Calculated properties

Crystal	Space group	Functional	Remark	Bulk modulus divided by modulus of rigidity	P-wave velocity VP [km/s]	Sound velocity vT (shear mode) [km/s]	vm [km/s]	θ_Debye [K]	κph,min [W/(m K)]
tetragonal In₃Rh₄Ti	No. 139	r²SCAN	metallic, and in good metals electrons carry most of the heat	2.51	5.15	2.63	2.94	348	0.91